Computed values

AM05 gives CuAs2O4 (P4_2/mbc, No. 135) a unit-cell volume (Z = 4) of 452.8 Å³ and a volume per atom of 16.17 Å³.

r²SCAN+U predicts that MnZr2TaO8 (C2/m) has a conventional cell volume (Z = 2) of 289.2 Å³.

PBEsol predicts that HfZr4In (Cmmm, No. 65) has a conventional cell volume (Z = 2) of 260.8 Å³.

rev-vdW-DF2 gives Ag2TaNbO6 (R3, No. 146) a volume of the conventional unit cell (hexagonal axes) of 368.0 Å³ and a number of formula units Z of 3.

revTPSS predicts that Nb2Co21B6 (Fm-3m, No. 225) has a unit cell volume (Z = 4) of 1116 Å³.

EAM (force field) gives TaAg2Cu3 (P4mm) (remark: doubtful: it relaxed to a cell whose proportions differ from the given one's by over 8%) a unit cell volume of 88.66 Å³ and a number of formula units Z of 1.

rev-vdW-DF2 predicts that HfZrNb2Se8 (P2/m, No. 10) has a volume of the unit cell of 276.5 Å³ and a number of formula units Z of 1.

SevenNet-l3i5 (machine-learned potential) predicts that V2CO (R-3m, No. 166) has a volume of the unit cell (hexagonal axes) of 120.2 Å³ and a number of formula units Z of 3.

r2SCAN gives LaBe2N2 (I4/mcm, No. 140) a unit-cell volume of 237.4 Å³ and a number of formula units Z of 4.

r²SCAN+rVV10 predicts that Ag2ZnSnTeS3 (Cm) has a unit-cell volume of 390.9 Å³ and a number of atoms in the cell of 16.

OFR2 gives LiBa2AgAs2 (P-6m2) a conventional cell volume (6 atoms) of 159.9 Å³.

r2SCAN predicts that NaCuP2O6 (C2/c) has a volume of the conventional unit cell (40 atoms) of 480.0 Å³.